First-principles data

Q: What does GGA-PBEsol give for Au₃Ag₄ in #71 (uniaxial [010] strain of +2.4%)?
A: The density of states within about 0.2 eV of the Fermi level is 0.242 states/eV per atom, the energy relative to the unstrained cell is 1.965 meV/atom and the uniaxial stress, positive in tension is 1.611 GPa.

Task: estimate the GGA-PBEsol result for Zr₂PtAl₃ in #156 (lattice parameters set to Ti₂PtAl₃ values).
Answer: density of states within about 0.2 eV of the Fermi level 0.766 states/eV per atom